Calculated properties

## Mg3Pd2Cu (P4/mmm)
r2SCAN results
unit cell volume (6 atoms): 93.15 Å³
volume per atom: 15.52 Å³

## NiMn3 (Pm-3m, #221)
PET-OMat-S (machine-learned potential) results
volume of the conventional unit cell: 45.16 Å³
number of atoms in the cell: 4
volume per atom: 11.29 Å³

## PrTaTe (P4/nmm)
PET-OMat-S (machine-learned potential) results
unit cell volume: 149.5 Å³
number of atoms in the cell: 6

## CoO2H (R3m, #160)
r2SCAN results
unit-cell volume (hexagonal axes, 12 atoms): 92.16 Å³

## AgAu (Pm-3m, #221)
EAM (force field) results
unit cell volume: 34.32 Å³
number of atoms in the cell: 2
volume per atom: 17.16 Å³

## AuNa2 (Cmcm, #63)
r2SCAN results
cell volume (12 atoms): 347.8 Å³

## MgSiN2 (P-6m2, #187)
LDA results
unit cell volume: 50.57 Å³
number of formula units Z: 1

## HgNa4Sb2 (R-3m, #166)
r2SCAN+rVV10 results
volume of the unit cell (hexagonal axes): 694.0 Å³
number of atoms in the cell: 21

## Hf2SnGeO8 (P2, #3)
PBEsol results
cell volume V: 134.7 Å³
number of formula units Z: 1

## CeYSbI2 (P3m1)
r2SCAN+rVV10 results
volume of the conventional unit cell (5 atoms): 181.8 Å³

## TaMn7O12 (Im-3, #204)
r2SCAN results
cell volume V (Z = 2): 398.8 Å³
volume per atom: 9.970 Å³

## ZrNbN (P4/nmm, #129)
HSE12+SOC results
cell volume V: 87.80 Å³
number of formula units Z: 2